Simulation summary

According to HSEsol, InO in I4/mmm has a volume of the conventional unit cell of 141.3 Å³ and a number of formula units Z of 4. According to r²SCAN, WHfO4 in P-421m has a volume of the unit cell (12 atoms) of 142.7 Å³ and a volume per atom of 11.89 Å³. At the r2SCAN-L level, orthorhombic zinc monoarsenide in Pbca, no. 61 shows a cell volume of 313.3 Å³ and a number of atoms in the cell of 16. According to r²SCAN, cubic tricesium bismuthide in Fm-3m, no. 225 has a unit-cell volume of 824.4 Å³, a number of atoms in the cell of 16 and a volume per atom of 51.52 Å³. According to PET-MAD-S 1.6 (machine-learned potential), orthorhombic Be2Ag4SiGeS8 in Amm2, no. 38 has a unit cell volume of 621.3 Å³ and a number of atoms in the cell of 32. At the HSE level, Lu2Te3 in P21/m shows a conventional cell volume of 340.5 Å³ and a number of atoms in the cell of 10. At the GGA-PBEsol level, cubic Cd3HgTe4 in P-43m, no. 215 shows a unit cell volume of 274.8 Å³, a number of formula units Z of 1 and a volume per atom of 34.35 Å³. At the PET-OMat-S (machine-learned potential) level, hexagonal CeFe2In3 in P6/mmm, no. 191 shows a unit cell volume (Z = 1) of 128.2 Å³. According to PBE+D3(BJ), Re2Se3Te in P3m1 has a volume of the unit cell (6 atoms) of 122.5 Å³. At the MS2 level, beta-cristobalite SiO2 in I-42d shows a volume of the unit cell (Z = 4) of 182.3 Å³. According to r2SCAN+rVV10, orthorhombic Cs2CrAs2 in Ibam, no. 72 has a unit cell volume of 705.6 Å³ and a number of formula units Z of 4. At the r2SCAN0 level, tetragonal K4GaBr5 in I4, no. 79 shows a cell volume of 704.1 Å³, a number of formula units Z of 2 and a volume per atom of 35.20 Å³. At the HISS level, trigonal CaSn2 in P-3m1, no. 164 shows a cell volume (3 atoms) of 91.59 Å³. According to r2SCAN+rVV10, triclinic C11H8BrN3O in P-1, no. 2 has a unit cell volume of 498.2 Å³, a number of formula units Z of 2 and a volume per atom of 10.38 Å³. At the r²SCAN level, TbCuAl2 in Cmcm shows a volume of the conventional unit cell of 289.6 Å³ and a number of atoms in the cell of 16. At the PET-OMAD-S (machine-learned potential) level, hexagonal barium monosulfide in P63/mmc, no. 194 shows a unit cell volume of 125.2 Å³ and a number of atoms in the cell of 4.